We ran r²SCAN on BaGaSn (P63mc) and found that its total spin moment per formula unit is 0.00 μB.

When AgCuMnS4Sb (I-4) is calculated with HSE (remark: another spin order may be lower), the total spin moment per formula unit is 4.01 μB.

When BCaLiNOPrTe2 (C2) is calculated with r²SCAN+rVV10 (remark: 4f moments left out), the total spin moment per formula unit is 0.00 μB.

We ran GGA-PBEsol on Co3NbNiRh (R3m) (remark: another spin order may be lower) and found that its total spin moment per formula unit is 4.50 μB.

We ran r²SCAN on Co4ScSnTi2 (I4/mmm) (remark: the magnetic order is undecided) and found that its total spin moment per formula unit is 0.00 μB.

We ran r²SCAN on NiRhO(AsO4) (C2/c) and found that its total spin moment per formula unit is 0.00 μB.

When Cl4IK3 (P-3m1) is calculated with r²SCAN, the total spin moment per formula unit is 0.00 μB.

When Ru4Rh3Co (Pm) is calculated with r²SCAN (remark: another spin order may be lower), the total spin moment per formula unit is 2.50 μB.

We ran r²SCAN on Cd4Hf6N3Tl2 (C2/m) and found that its total spin moment per formula unit is 0.00 μB.

We ran HSEsol on Zn7AlSn8As16 (I-4) and found that its total spin moment per formula unit is 0.00 μB.

We ran r²SCAN on O3RbTa (R3m) and found that its total spin moment per formula unit is 0.00 μB.

We ran r²SCAN+rVV10 on As2CuS6V (P1) and found that its total spin moment per formula unit is 0.00 μB.

When Ba3N (P63/mcm) is calculated with r²SCAN+rVV10, the total spin moment per formula unit is 0.00 μB.

We ran DFT-LDA on Y-211 (BaCuO5Y2) (remark: in its own antiferromagnetic order) and found that its total spin moment per formula unit is 0.00 μB.

We ran r²SCAN+rVV10 on NaAg2Np3S8 (R3m) and found that its total spin moment per formula unit is 0.00 μB.

When Bi2EuK3S6 (C2/m) is calculated with GGA-PBEsol (remark: another spin order may be lower), the total spin moment per formula unit is 6.0 μB.

When Hf2IrRhCo2Ga2 (P-4m2) is calculated with GGA-PBEsol (remark: another spin order may be lower), the total spin moment per formula unit is 1.86 μB.

When CuN2RbV (P-4m2) is calculated with DFT-LDA, the total spin moment per formula unit is 0.01 μB.

We ran r²SCAN on Hg15Cd16IrO16Se16 (P1) and found that its total spin moment per formula unit is 0.00 μB.

We ran GGA-PBEsol on Co3Ru (P-6m2) (remark: other calculations of this phase find no net moment) and found that its total spin moment per formula unit is 3.95 μB.

When Al10NbNi2TaTi2 (I4/mmm) is calculated with TASK (remark: another spin order may be lower), the total spin moment per formula unit is 4.35 μB.

When Ga2O5Zn2 (Pmc21) is calculated with r²SCAN, the total spin moment per formula unit is 0.00 μB.

We ran r²SCAN on AuF6Li (P-31c) and found that its total spin moment per formula unit is 0.00 μB.

When Cu2Rh (P-3m1) is calculated with r²SCAN (remark: the magnetic order is undecided), the total spin moment per formula unit is 0.00 μB.

When AgCoRu (I4mm) is calculated with WC (remark: another spin order may be lower), the total spin moment per formula unit is 0.9 μB.

We ran r²SCAN on Al2HfN4Zn (P63mc) and found that its total spin moment per formula unit is 0.00 μB.

We ran r²SCAN on Cd24O32WZn7 (Cm) and found that its total spin moment per formula unit is 0.00 μB.

When CuK5Sb2 (P63/mmc) is calculated with r²SCAN+rVV10, the total spin moment per formula unit is 0.00 μB.

When MoNa3Nb3O12 (R-3) is calculated with r²SCAN, the total spin moment per formula unit is 0.00 μB.

We ran GGA-PBEsol on Sr3NbFe2Se9 (P-3m1) (remark: another spin order may be lower) and found that its total spin moment per formula unit is 6.41 μB.

We ran r²SCAN+rVV10 on KCaRuCl6 (P-31c) and found that its total spin moment per formula unit is 0.00 μB.

We ran r²SCAN+U on CoFe3O10V2 (C2) and found that its total spin moment per formula unit is 0.00 μB.